Calculated properties

1. alpha-cristobalite GeO2 in P41212: G0W0+BSE exciton binding energy (lowest direct state) 0.965 eV, index of refraction at 589 nm (excitons included) 1.659; vs lab value: GeO2 (amorphous): refractive index 1.607 (at 589 nm)
2. La2FeAlO6 in P4/mmm: HSE06+BSE (remark: doubtful) exciton binding energy (lowest direct state) 0.548 eV, index of refraction at 589 nm (excitons included) 2.161
3. C5H12O4 in I-4: HSE06+BSE exciton binding energy (lowest direct state) 1.531 eV, photon energy of the first optically allowed exciton resonance 5.451 eV, index of refraction at 589 nm (excitons included) 1.643
4. CsRbTeF6 in P3, -0.5% biaxial strain in the (0001) plane: HSE06+BSE exciton binding energy (lowest direct state) 2.136 eV, photon energy of the first optically allowed exciton resonance 4.065 eV, index of refraction at 589 nm (excitons included) 1.690